Simulation summary

| compound | symmetry | method | result |
|---|---|---|---|
| Pb4SnSe5 | R-3m | PBEsol | calculated band gap 0.0 eV |
| Rb4OsO4 | C2/m | r²SCAN | Os–O nearest-neighbor distance 1.90 Å; Rb–O nearest-neighbor distance 2.77 Å |
| Sc8OSe4S3 | R-3m | r²SCAN | unscreened Drude plasma energy 2.33 eV; minimum unscreened ħω_p over polarizations 1.37 eV; lowest plasmon energy 18.88 eV; localised surface plasmon Q factor (−ε_1/ε_2) for 633 nm light 0.32; fraction of incident sunlight absorbed by an opaque specimen 46 %; daylight transmittance of a 10 nm film 50 % |
| ScCuCd₂ | I4/mmm, no. 139 | r²SCAN | theoretical density 7.41 g/cm3; formation energy ΔE_cp relative to the most competing phases 41 meV per atom; cohesive energy of the solid 2.73 eV atom⁻¹; N(E_F) 0.67 per eV per atom |